YCeNa₂O₄ (P2/m); r2SCAN+U; computed minimum direct band gap: 1.60 eV
BaAg₂Cs₂Cl₆ (C2/m); DFT-HSE06; computed minimum direct band gap: 4.56 eV; computed band gap with SOC: 4.42 eV
AgRb₂BrCl₆ (I4/mmm); DFT-HSE06; computed minimum direct band gap: 0.77 eV; computed band gap with SOC: 0.63 eV
Nd10OSe14 (I41/acd), on the r2SCAN+rVV10 structure; G0W0@HSE06 (remark: 4f levels left out); computed minimum direct band gap: 2.81 eV
CaAs2O6 (C2/c); DFT-HSE06; computed minimum direct band gap: 4.89 eV; computed band gap with SOC: 4.89 eV
SnSr₂F₈ (Cm); DFT-HSE06; computed minimum direct band gap: 6.70 eV; computed band gap with SOC: 6.70 eV; computed lowest direct bandgap including spin-orbit interaction: 6.70 eV
CsBaPSe4 (P21/m); r2SCAN+rVV10; computed minimum direct band gap: 1.73 eV
FeSrCs₂Br₆ (C2/m); DFT-HSE06; computed minimum direct band gap: 3.85 eV
WLu₂O₆ (P2₁2₁2₁); DFT-HSE06; computed minimum direct band gap: 5.01 eV
NbMnCaSrO₆ (I4̄m2); DFT-HSE06; computed minimum direct band gap: 2.75 eV
Sc₂S₃ (scandium sesquisulfide) (C2/m); DFT-HSE06; computed minimum direct band gap: 1.76 eV; vs expt.: Sc2S3 (Fddd): band gap = 2.8 eV
Bi₃AcS₆ (P2₁/m); DFT-HSE06; computed minimum direct band gap: 1.92 eV